formula  space group  method  remark  result
Fe5 Ga1  P4/mmm, no. 123  optPBE-vdW  -  unit-cell volume 72.30 Å³; number of formula units Z 1
Ta3Nb3C2N  P3  SevenNet-l3i5 (machine-learned potential)  -  unit-cell volume 126.5 Å³; number of formula units Z 1; volume per atom 14.06 Å³
Ag1 F4 Li1  C2/m, no. 12  r²SCAN  -  conventional cell volume 146.8 Å³; number of atoms in the cell 12; volume per atom 12.23 Å³
Bi2 Cl1 Dy1 O4  P4/mmm, no. 123  r²SCAN  -  volume of the conventional unit cell 133.6 Å³; number of atoms in the cell 8
C3 O1 S2 Y6  C2/m, no. 12  r²SCAN  -  cell volume 429.8 Å³; number of formula units Z 2; volume per atom 17.91 Å³
Ir1 Sb1 Th1  F-43m, no. 216  r²SCAN  -  volume of the unit cell 305.8 Å³; number of formula units Z 4
monazite-type BiPO4  P2_1/c, no. 14  r²SCAN  -  unit-cell volume 297.1 Å³; number of formula units Z 4
Cr1 N4 Sc3  P2/c, no. 13  PET-OMat-S (machine-learned potential)  not the ground state  unit cell volume 172.5 Å³; number of formula units Z 2; volume per atom 10.78 Å³
Hf2 Se8 Sn1 Ti1  C2/m, no. 12  rVV10  -  cell volume V (Z = 2) 611.4 Å³
ordered Ba2Sr0.5Ca0.5NBi  Cmmm, no. 65  SevenNet-0 (machine-learned potential)  -  conventional cell volume (20 atoms) 655.5 Å³
In1 N3 Sc2  Immm, no. 71  GGA-PBEsol  -  conventional cell volume (Z = 2) 140.0 Å³; volume per atom 11.67 Å³
In4 Ir1 La2 Pd1  Amm2, no. 38  SOGGA  -  conventional cell volume 360.7 Å³; number of atoms in the cell 16
Ag2 K1 S4 Sb1  I-42m, no. 121  GGA-PBE  -  cell volume (16 atoms) 425.5 Å³; volume per atom 26.59 Å³
rocksalt CaSe  -  revPBE  -  unit cell volume (8 atoms) 218.1 Å³; volume per atom 27.27 Å³
Cd1 Cs1 Se3 Sm1  Cmcm, no. 63  r2SCAN+D4  -  volume of the unit cell 776.4 Å³; number of atoms in the cell 24
Fe1 Zn2 Zr3  P4/mmm, no. 123  r²SCAN  -  cell volume V (Z = 1) 106.8 Å³; volume per atom 17.80 Å³